First-principles data

Q: What does HSE06 hybrid DFT give for ordered Mg₀.₁₂₅Hg₀.₈₇₅S₀.₅Se₀.₅ (P3m1)?
A: The theoretical smallest direct gap is 0.213 eV.

Task: estimate the r²SCAN+rVV10 result for HfSi (110) grown on CuSe₂ (010).
Answer: work of separation 2.23 J/m², shortest distance across 2.34 Å and contact potential -1.50 eV